Calculations on the zirconium iron germanide Zr₃Fe₄Ge₄ in I4/mmm (double counting: fixed, kelvin: 600) with PBEsol+DMFT at 600 K with a fixed double counting, paramagnetic yield a paramagnetic DMFT band gap of 0.0 eV, a m*/m_band (DMFT) of 4.0, a Sommerfeld parameter γ per f.u. in dynamical mean-field theory (DMFT) of 219.7 mJ/(mol K²), a maximum single-axis long-lived local moment of the paramagnetic phase from DMFT of 1.7 μB and a largest equal-time local moment ⟨m_z²⟩^(1/2) from dynamical mean-field theory (DMFT) of 2.29 μB.